Computed values

Crystal	Space group	System	Theory	Result
K2Mg(CO3)2	R-3m	-	r2SCAN meta-GGA	magnitude of C_Q(Mg) 2.66 MHz; max. NQR freq. (Mg) 0.797 MHz; electric field gradient (EFG) V_zz at carbon nuclei 3.06 ×10²¹ V/m²; electric field gradient asymmetry η at the carbon nucleus 0.00; electric field gradient (EFG) V_zz at oxygen nuclei -13.2 ×10²¹ V/m²; electric field gradient asymmetry η at the oxygen nucleus 0.96
YSeI	#59	-1% equibiaxial strain in (001)	DFT-LDA	wavenumber of the lowest-lying optical phonon at the Brillouin zone centre (negative if imaginary) 37.27 cm-1
InLiO2	#194	-	DFT-LDA	wavenumber of the lowest-lying optical phonon at the Brillouin zone centre (negative if imaginary) -136.2 cm-1
Mg8GaSb7F40	#1	-	HSE06 hybrid DFT	computed band gap including spin-orbit coupling 5.62 eV